Computed values

## ordered CdS$_{0.25}$Se$_{0.5}$Te$_{0.25}$ (space group #25)
PET-OMAD-S+D3(BJ) (machine-learned potential) results
conventional cell volume (8 atoms): 221.9 Å³

## rock-salt PbSe
SCAN results
conventional cell volume: 233.1 Å³
number of formula units Z: 4

## CaC$_2$N$_2$Se$_2$ (space group #15)
HSE06 results
conventional cell volume: 542.6 Å³
number of formula units Z: 4

## BaLa$_2$O$_4$ (barium lanthanum oxide) (space group #64)
HSE06 results
conventional cell volume (Z = 4): 597.5 Å³

## Ta-Pt compound TaPt$_2$ (space group #63)
PET-MAD-S 1.6 (machine-learned potential) results
conventional cell volume: 193.2 Å³
number of formula units Z: 4

## InSn$_3$As (indium tin arsenide) (space group #9)
r2SCAN+rVV10 results
conventional cell volume (Z = 4): 646.0 Å³

## PrLuSe$_3$ (praseodymium lutetium selenide) (space group #63)
SCAN results
conventional cell volume: 523.2 Å³
number of atoms in the cell: 20

## LaLi$_5$F$_8$ (lanthanum lithium fluoride) (space group #119)
rMS-RPBEl results
conventional cell volume (28 atoms): 325.8 Å³

## BaAl4Se7 (space group Pc)
HSE06+D3 results
conventional cell volume (24 atoms): 601.4 Å³
volume per atom: 25.06 Å³

## Mn3Hg3S4Te2 (space group P3m1)
r²SCAN results
conventional cell volume: 323.5 Å³
number of formula units Z: 1
volume per atom: 26.96 Å³

## HgBe$_4$Se$_4$Te (space group #44)
PET-OMAD-S (machine-learned potential) results
conventional cell volume: 399.1 Å³
number of atoms in the cell: 20
volume per atom: 19.96 Å³

## Cd$_4$CuGaO$_6$ (cadmium copper gallium oxide) (space group #10)
LDA results
conventional cell volume (12 atoms): 138.0 Å³
volume per atom: 11.50 Å³

## Cu-Ag-Al compound CuAgAl (space group #47)
PBEsol results
conventional cell volume (3 atoms): 52.45 Å³

## BaFe$_2$SnO$_6$ (barium iron tin oxide) (space group #123)
PET-OMat-S (machine-learned potential) results
conventional cell volume (10 atoms): 123.3 Å³

## beta-RbCrCl$_3$
PET-OMat-S (machine-learned potential) results
conventional cell volume: 567.0 Å³
number of formula units Z: 4

## Cd2Be3STe4 (space group R3m)
optPBE-vdW results
conventional cell volume (hexagonal axes, Z = 3): 786.4 Å³